Calculated properties

Compound & Space group & Functional & Heat of formation [eV per atom] \\
\hline
UCo3 & R-3m & DFT (r2SCAN) & -0.06 \\